Computed values

| crystal | space group | theory | result |
|---|---|---|---|
| In1 La1 Sn6 | No. 123 | DFT-r2SCAN | free-carrier plasma energy without interband screening 5.23 eV; lowest bare plasma energy over all polarisations 5.02 eV; lowest plasmon frequency 12.99 eV; −Re(ε)/Im(ε) at a wavelength of 633 nm 0.80; solar absorptance αs (opaque) 23 %; T_vis of a 10 nm film 13 % |
| Ga5 Hf2 | No. 127 | DFT-r2SCAN | free-carrier plasma energy without interband screening 3.18 eV; lowest bare plasma energy over all polarisations 2.60 eV; lowest plasmon frequency 15.93 eV; −Re(ε)/Im(ε) at a wavelength of 633 nm 0.07; solar absorptance αs (opaque) 40 %; T_vis of a 10 nm film 19 % |
| Au1 Ba4 Rh1 Zn2 | No. 187 | r²SCAN+rVV10 | free-carrier plasma energy without interband screening 2.15 eV; lowest bare plasma energy over all polarisations 2.08 eV; lowest plasmon frequency 4.39 eV; width of the transparent window on the high-energy side of the plasmon 0.00 eV; −Re(ε)/Im(ε) at a wavelength of 633 nm 0.41; solar absorptance αs (opaque) 43 % |
| CaCuZnSn2 | I-4m2 | DFT-r2SCAN | free-carrier plasma energy without interband screening 4.65 eV; lowest bare plasma energy over all polarisations 3.70 eV; lowest plasmon frequency 13.05 eV; solar absorptance αs (opaque) 46 %; T_vis of a 10 nm film 25 %; energy width ΔE of the hyperbolic window 0.31 eV |